Calculated properties

Task: estimate the r²SCAN result for orthorhombic EuCu2 (#74).
Answer: magnetic polarization J 1.45 T and spin polarization ratio at the Fermi level 43 %

Task: estimate the r²SCAN result for rhombohedral K2MgZn3F12 (#166).
Answer: magnetic polarization J 0.087 T and spin polarization ratio at the Fermi level -100 %